Calculations on CuHgSm (P63/mmc) with r2SCAN meta-GGA yield a volume of the conventional unit cell (Z = 2) of 129.7 Å³ and a volume per atom of 21.61 Å³.

Calculations on Ta3W (Immm) with HSE12s+SOC yield a volume of the conventional unit cell of 139.8 Å³ and a number of formula units Z of 2.

With r2SCAN meta-GGA, we obtain for AgGaHgS2Se2Zn (Cm) a volume of the conventional unit cell (16 atoms) of 380.7 Å³.

With r2SCAN meta-GGA, we obtain for spinel Fe2O4Zn a volume of the conventional unit cell (Z = 8) of 597.5 Å³.

Calculations on FSbSrZn (P4/nmm) with GGA-PBE yield a volume of the conventional unit cell (8 atoms) of 178.6 Å³.

Calculations on pyrite-type NiSe2 (Pa-3) with HSEsol yield a volume of the conventional unit cell (12 atoms) of 215.3 Å³.

Calculations on C3Hf4N (R-3m) with r2SCAN meta-GGA yield a volume of the conventional unit cell (hexagonal axes) of 294.7 Å³ and a number of formula units Z of 3.

With GGA-PBEsol, we obtain for CuAs2PtO6 (R3) a volume of the conventional unit cell (hexagonal axes) of 380.5 Å³ and a number of atoms in the cell of 30.

With HSE06 hybrid DFT, we obtain for AgAlSe4Zn2 (Pm) a volume of the conventional unit cell (8 atoms) of 193.6 Å³.

Calculations on Nb7Pt (R-3m) with r2SCAN meta-GGA yield a volume of the conventional unit cell (hexagonal axes, 48 atoms) of 842.9 Å³.

With r2SCAN+SOC, we obtain for Cu6TaVZn4 (I4/mmm) a volume of the conventional unit cell of 307.7 Å³, a number of atoms in the cell of 24 and a volume per atom of 12.82 Å³.

Calculations on In5PSb4 (R3m) with GGA-PBE yield a volume of the conventional unit cell (hexagonal axes) of 1033 Å³ and a number of formula units Z of 3.

Calculations on LiAu2 (Fd-3m) with PET-MAD-S 1.6 (machine-learned potential) yield a volume of the conventional unit cell (24 atoms) of 458.9 Å³.

Calculations on BaO3Sn (R-3c) with GGA-PBEsol yield a volume of the conventional unit cell (hexagonal axes) of 420.2 Å³ and a number of atoms in the cell of 30.

Calculations on B6Ni12Ra (Cmcm) with r2SCAN meta-GGA yield a volume of the conventional unit cell of 823.1 Å³ and a number of atoms in the cell of 76.

With SevenNet-0 (machine-learned potential), we obtain for La4N2O3 (P-6m2) a volume of the conventional unit cell of 165.7 Å³, a number of atoms in the cell of 9 and a volume per atom of 18.41 Å³.

Calculations on NiV4 (C2/m) with GGA-PBEsol yield a volume of the conventional unit cell of 123.1 Å³, a number of formula units Z of 2 and a volume per atom of 12.31 Å³.

With GGA-PBE, we obtain for Ni11Zr9 (I4/m) a volume of the conventional unit cell (40 atoms) of 646.0 Å³ and a volume per atom of 16.15 Å³.

With r2SCAN+rVV10, we obtain for NpPa2Rb3Te6 (C2/m) a volume of the conventional unit cell (24 atoms) of 903.4 Å³.

Calculations on Be4C4HfSc (P-3m1) with r2SCAN+rVV10 yield a volume of the conventional unit cell (Z = 1) of 91.30 Å³.

With r2SCAN+rVV10, we obtain for Ag2CdSnSe3S (Cm) a volume of the conventional unit cell of 425.8 Å³ and a number of atoms in the cell of 16.

With PET-OMat-S (machine-learned potential), we obtain for Mn2Pt3Zn (P-3m1) (remark: not the ground state) a volume of the conventional unit cell (12 atoms) of 179.1 Å³.

Calculations on Mn5C2 (C2/c) with r2SCAN meta-GGA yield a volume of the conventional unit cell (28 atoms) of 289.5 Å³ and a volume per atom of 10.34 Å³.

With r2SCAN meta-GGA, we obtain for B2BeC2 (Pmm2) a volume of the conventional unit cell (10 atoms) of 78.90 Å³ and a volume per atom of 7.890 Å³.

Calculations on rutile-type O2Zr with rigid-ion Morse (force field) yield a volume of the conventional unit cell (Z = 2) of 76.76 Å³.

With PET-MAD-S 1.6 (machine-learned potential), we obtain for NbO4Y (P-4m2) a volume of the conventional unit cell of 68.39 Å³ and a number of formula units Z of 1.

With SevenNet-l3i5 (machine-learned potential), we obtain for wolframite-type MoNiO4 a volume of the conventional unit cell (Z = 2) of 133.2 Å³.

Calculations on HfO4Si (C2) with GGA-PBEsol yield a volume of the conventional unit cell (24 atoms) of 559.9 Å³.

With r2SCAN meta-GGA, we obtain for La2N2S2Sn (P-6m2) a volume of the conventional unit cell of 143.7 Å³ and a number of atoms in the cell of 7.

With r2SCAN+rVV10, we obtain for BiPd2S6Zr (P21/m) a volume of the conventional unit cell (80 atoms) of 1722 Å³.

With r2SCAN meta-GGA, we obtain for In2B2PSb3 (P3m1) a volume of the conventional unit cell of 190.2 Å³ and a number of formula units Z of 1.

Calculations on MoReS8W2 (P-6m2) with rev-vdW-DF2 yield a volume of the conventional unit cell of 214.7 Å³ and a number of formula units Z of 1.